1. BaBi4Mg5 (P-3m1): G0W0 from HSE06 with spin-orbit coupling E_inv (G0W0, negative for inverted bands) 0.35 eV, energy margin of the class assignment at the G0W0 level 0.35 eV, lasting inversion energy from one-shot GW 0.35 eV